crystal & symmetry & functional & unit-cell volume [Å³] & number of atoms in the cell \\
\hline
silicon diselenide (SiSe₂) & C2/c, no. 15 & r²SCAN & 1254 & 48 \\